Calculated properties

* monoclinic Al₂GaN₃ (space group Cm, monoclinic), N interstitial: r2SCAN with HSE06 band edges (remark: further charges may be stable) ZPL (e⁻ capture at q = 0) 1.61 eV, structural relaxation energy after a defect of charge 0 captures an electron 1.00 eV, mean phonon energy ħω for electron capture at q = 0 78 meV, lower bound to the Huang-Rhys S factor for electron capture at a centre in charge state 0 12.8, classical nonradiative multiphonon (NMP) barrier for electron capture in charge state 0 0.09 eV